europium iron garnet (Ia-3d, no. 230)
functional: revPBE
local spin moment on Eu: 6.18 μB
local spin moment on Fe: 3.56 μB

LiEuPSe4 (Ama2, no. 40)
functional: r2SCAN+rVV10
local spin moment on Eu: 6.83 μB